First-principles data

CuC3H6S3I in P-1 by r²SCAN+rVV10 => shear modulus 6.5 GPa, modulus of elasticity in tension 16.9 GPa, Poisson ratio (ν) 0.30, ρ_calc 2.67 g/cm³, bulk modulus (K) 14.0 GPa, universal anisotropy index A^U 2.4
Mg2NiO3 in C2/m by r²SCAN+U => shear modulus 126 GPa, modulus of elasticity in tension 307 GPa, Poisson ratio (ν) 0.22, ρ_calc 4.66 g/cm³, bulk modulus (K) 181 GPa, universal anisotropy index A^U 0.02
Pr5NiSb2 in Pbam by r²SCAN+rVV10 => shear modulus 30 GPa, modulus of elasticity in tension 78 GPa
Nb5AlP2 in I4/mcm by r2SCAN => shear modulus 116 GPa, modulus of elasticity in tension 288 GPa, Poisson ratio (ν) 0.25, ρ_calc 7.14 g/cm³, bulk modulus (K) 191 GPa, universal anisotropy index A^U 0.01
monoclinic Mo8O23 in P2/c by r²SCAN+U => shear modulus 47.8 GPa, modulus of elasticity in tension 123 GPa, Poisson ratio (ν) 0.29, ρ_calc 4.24 g/cm³, bulk modulus (K) 85.0 GPa, universal anisotropy index A^U 0.65
Y2Au2Sn in P42/mnm by r²SCAN+rVV10 => shear modulus 39 GPa, modulus of elasticity in tension 102 GPa
TlYTe4 in P4/nbm by r²SCAN+rVV10 => shear modulus 20 GPa, modulus of elasticity in tension 52 GPa
Pd3Pt2Cu in P4/mmm by r2SCAN => shear modulus 61.7 GPa, modulus of elasticity in tension 168 GPa, Poisson ratio (ν) 0.36, ρ_calc 14.8 g/cm³, bulk modulus (K) 207 GPa, universal anisotropy index A^U 1.0